* Ta5N6 in P6_3/mcm: DFT (r2SCAN) vibrational entropy (50 K) 15 J/(mol K), vibrational entropy (100 K) 58 J/(mol K), vibrational entropy (200 K) 142 J/(mol K), vibrational entropy (298 K) 213 J/(mol K), vibrational entropy (600 K) 375 J/(mol K), vibrational entropy (1000 K) 507 J/(mol K)
* Mg5Te4S in P3m1: r2SCAN+rVV10 vibrational entropy (50 K) 63 J/(mol K), vibrational entropy (100 K) 143 J/(mol K), vibrational entropy (200 K) 272 J/(mol K), vibrational entropy (298 K) 361 J/(mol K), vibrational entropy (600 K) 529 J/(mol K), vibrational entropy (1000 K) 655 J/(mol K)
* BiSeCl in Pnma: r2SCAN+rVV10 vibrational entropy (50 K) 22.5 J/(mol K), vibrational entropy (100 K) 53.7 J/(mol K), vibrational entropy (200 K) 98.1 J/(mol K), vibrational entropy (298 K) 126.6 J/(mol K), vibrational entropy (600 K) 177.9 J/(mol K), vibrational entropy (1000 K) 216.0 J/(mol K)
* NbYCa2O6 in P2_1/c: DFT (r2SCAN) vibrational entropy (50 K) 11 J/(mol K), vibrational entropy (100 K) 49 J/(mol K), vibrational entropy (200 K) 135 J/(mol K), vibrational entropy (298 K) 208 J/(mol K), vibrational entropy (600 K) 362 J/(mol K), vibrational entropy (1000 K) 484 J/(mol K)
* YAsS3 in Ama2: r2SCAN+rVV10 vibrational entropy (50 K) 22.5 J/(mol K), vibrational entropy (100 K) 58.5 J/(mol K), vibrational entropy (200 K) 119.5 J/(mol K), vibrational entropy (298 K) 163.0 J/(mol K), vibrational entropy (600 K) 246.0 J/(mol K), vibrational entropy (1000 K) 309.0 J/(mol K)
* ZnMg2F6 in P-3m1: DFT (r2SCAN) vibrational entropy (50 K) 9.0 J/(mol K), vibrational entropy (100 K) 39.6 J/(mol K), vibrational entropy (200 K) 117.0 J/(mol K), vibrational entropy (298 K) 184.5 J/(mol K), vibrational entropy (600 K) 325.8 J/(mol K), vibrational entropy (1000 K) 436.5 J/(mol K)
* SnFeMnTa in F-43m: DFT (r2SCAN) vibrational entropy (50 K) 10.0 J/(mol K), vibrational entropy (100 K) 40.4 J/(mol K), vibrational entropy (200 K) 93.6 J/(mol K), vibrational entropy (298 K) 130.0 J/(mol K), vibrational entropy (600 K) 197.6 J/(mol K), vibrational entropy (1000 K) 248.0 J/(mol K)
* ordered Hg0.5Zn0.5Se in Pna2_1: r2SCAN+rVV10 vibrational entropy (50 K) 18.6 J/(mol K), vibrational entropy (100 K) 38.8 J/(mol K), vibrational entropy (200 K) 67.6 J/(mol K), vibrational entropy (298 K) 86.4 J/(mol K), vibrational entropy (600 K) 120.6 J/(mol K), vibrational entropy (1000 K) 145.8 J/(mol K)
* LaNb(PO4)2(SO4) in Cc: DFT (r2SCAN) vibrational entropy (50 K) 34 J/(mol K), vibrational entropy (100 K) 99 J/(mol K), vibrational entropy (200 K) 218 J/(mol K), vibrational entropy (298 K) 316 J/(mol K), vibrational entropy (600 K) 544 J/(mol K), vibrational entropy (1000 K) 740 J/(mol K)
* Al4BaO7 in Pmn2_1: DFT (r2SCAN) vibrational entropy (50 K) 20 J/(mol K), vibrational entropy (100 K) 59 J/(mol K), vibrational entropy (200 K) 139 J/(mol K), vibrational entropy (298 K) 209 J/(mol K), vibrational entropy (600 K) 374 J/(mol K), vibrational entropy (1000 K) 516 J/(mol K)
* Ti4K2O9 in C2/m: DFT (r2SCAN) vibrational entropy (50 K) 18 J/(mol K), vibrational entropy (100 K) 70 J/(mol K), vibrational entropy (200 K) 190 J/(mol K), vibrational entropy (298 K) 294 J/(mol K), vibrational entropy (600 K) 516 J/(mol K), vibrational entropy (1000 K) 698 J/(mol K)
* NiYbSi2 in Cmcm: DFT (r2SCAN) vibrational entropy (50 K) 10.0 J/(mol K), vibrational entropy (100 K) 34.4 J/(mol K), vibrational entropy (200 K) 79.6 J/(mol K), vibrational entropy (298 K) 113.6 J/(mol K), vibrational entropy (600 K) 179.2 J/(mol K), vibrational entropy (1000 K) 229.2 J/(mol K)